LaMgAgGa in No. 216 by r2SCAN => unit-cell volume 368.3 Å³, number of atoms in the cell 16
Pd8CuAuIn6 in No. 139 by PET-OMat-S (machine-learned potential) => unit-cell volume 554.6 Å³, number of formula units Z 2
TaNb3 in Cmcm by HSE06 => unit-cell volume 286.9 Å³, number of formula units Z 4
Ti3Ta2Cu5 in No. 156 by EAM (force field) => unit-cell volume (Z = 1) 153.0 Å³
AlCu in No. 8 by WC => unit-cell volume 158.6 Å³, number of formula units Z 6, volume per atom 13.21 Å³
RbLiWO4 in I-4 by HSE06 => unit-cell volume (14 atoms) 269.4 Å³
Na2YPaSe4 in No. 10 by r2SCAN+rVV10 => unit-cell volume (Z = 1) 203.6 Å³
Ta in Fm-3m by PBE => unit-cell volume 74.95 Å³, number of atoms in the cell 4
ordered Si0.5Sn0.5 in No. 8 by PET-OMAD-S (machine-learned potential) => unit-cell volume (12 atoms) 318.2 Å³
MoSe2 in No. 186 by r2SCAN+rVV10 => unit-cell volume 247.8 Å³, number of formula units Z 4
Zn2PI in No. 122 by HSE06 => unit-cell volume 420.2 Å³, number of atoms in the cell 16
Sb2Se in No. 129 by r2SCAN+rVV10 => unit-cell volume 169.8 Å³, number of formula units Z 2
Ag2Te in No. 194 by LDA => unit-cell volume 125.3 Å³, number of formula units Z 2
B2 RhIn by PBEsol => unit-cell volume (Z = 1) 32.32 Å³, volume per atom 16.16 Å³
Li2TaNbO6 in No. 146 by PBEsol => unit-cell volume (hexagonal axes) 315.2 Å³, number of formula units Z 3
La3Pd4Cd4 in No. 71 by SevenNet-0 (machine-learned potential) => unit-cell volume (22 atoms) 518.7 Å³